Task: estimate the DFT (r2SCAN) result for ZnAgF5 [P-1, No. 2].
Answer: n-type DOS effective mass 5.6 m0, electron effective density of states (Nc) at room temperature 3.4e+20 cm^-3, energy separation between the two lowest conduction bands 0.20 eV, hole effective mass m_p* 2.3 m0, m*_DOS,h 4.8 m0 and effective density of states in the valence band at room temperature 2.6e+20 cm^-3

Q: What does DFT (r2SCAN) give for InNi3Y3 [Cmcm, No. 63]?
A: The V/N is 20.0 Å³/atom.

Task: estimate the DFT (r2SCAN) result for AuLa2LiO2Te2 [P-4m2, No. 115].
Answer: density ρ 7.330 g/cc, mean distance to the closest neighbouring atom 2.608 Å, cell length a 4.240 Å, length of lattice vector c 9.692 Å and mean Te-site bond distance (CN = 4) 2.801 Å

Task: estimate the DFT (r2SCAN) result for SnAgLa [P63/mmc, No. 194].
Answer: imaginary part of the interband dielectric function at 0.5 eV 7.2, imaginary part of the interband dielectric function at 0.75 eV 9.7, imaginary part of the interband dielectric function at 1 eV 34, imaginary part of the interband dielectric function at 1.25 eV 34, imaginary part of the interband dielectric function at 1.5 eV 27 and imaginary part of the interband dielectric function at 2 eV 14

Task: estimate the DFT (r2SCAN) result for Sn2AuZr [P4/nmm, No. 129].
Answer: 4d-projected electron count per Zr site in the occupied bands 3.2, Zr 4d-band center vs. E_F (occupied states) -2.10 eV, 5d-projected electron count per Au site in the occupied bands 9.7, Au 5d-band center vs. E_F (occupied states) -4.95 eV, 5s-projected electron count per Sn site in the occupied bands 1.4 and Sn 5s-band center vs. E_F (occupied states) -7.63 eV

Task: estimate the DFT (r2SCAN) result for skutterudite Fe4LaAs12.
Answer: total magnon bandwidth W_mag 156 meV

Task: estimate the r2SCAN+rVV10 result for La6SiSb2Te3 [C2/m, No. 12].
Answer: ρλ along the worst axis 31.6 ×10⁻¹⁶ Ω m²

Task: estimate the r2SCAN + SOC result for holes in Sn3TeS8 [R-3m] (remark: The undoped crystal's own electrons and holes change the coefficient by 10 μV/K or more up to 10¹⁹ per cm³ at 600 K and up to 10¹⁹ at 900 K, and the second set's often at heavier doping and lower temperature too. Those values, of which some even have their sign reversed, hang on the gap, and on giving electrons and holes the same relaxation time. r2SCAN usually makes a gap too narrow. HSE06 gives these bands a gap of 0.96 eV).
Answer: highest power factor normalised by the relaxation time at room temperature 23 ×10¹⁰ W/(m K² s), highest power factor normalised by the relaxation time at 600 K 40 ×10¹⁰ W/(m K² s) and highest power factor normalised by the relaxation time at 900 K 49 ×10¹⁰ W/(m K² s)